DFT results

SrN2O6(111) covered by Au(111) by r2SCAN+rVV10 (remark: this method failed a lab check: work of separation) → W_sep 0.290 J/m^2
MoSe2(0001) covered by Mg2GeO4(111) by r2SCAN+rVV10 → W_sep 0.452 J/m^2, shortest distance across the interface 2.95 Å, interface dipole (ID) 0.431 eV
CeO2(110) covered by rhombohedral LaAlO3(10-14) by r2SCAN+rVV10 → W_sep 1.42 J/m^2, shortest distance across the interface 2.28 Å, interface dipole (ID) 1.55 eV
AgInO2(01-12) covered by BaAgSb(10-10) by r2SCAN+rVV10 → W_sep 0.695 J/m^2, shortest distance across the interface 2.33 Å, interface dipole (ID) -0.707 eV